DFT results

compound; symmetry; theory; remark; result
Cd3Be3S2Se4; No. 156; AM05; -; conventional cell volume (12 atoms) 256.8 Å³
Pb2InGeS5; No. 36; r²SCAN; -; "cell volume 856.1 Å³; number of formula units Z 4; volume per atom 23.78 Å³"
TaCu2Al; No. 123; r2SCAN+SOC; -; unit cell volume (4 atoms) 54.96 Å³
BaPdN; No. 131; GGA-PBEsol; -; "conventional cell volume 121.9 Å³; number of formula units Z 2"
MnS; No. 119; PET-OMat-S (machine-learned potential); doubtful; "cell volume V 90.43 Å³; number of formula units Z 2"
Fr3TiCl6; No. 15; r2SCAN+U+rVV10; -; "cell volume 1512 Å³; number of formula units Z 4"
LiZnPO4; I-4; PET-OMat-S (machine-learned potential); -; "unit cell volume 172.2 Å³; number of atoms in the cell 14; volume per atom 12.30 Å³"
Ba2SnPbO6; No. 123; SevenNet-0 (machine-learned potential); -; "cell volume V 156.2 Å³; number of formula units Z 1; volume per atom 15.62 Å³"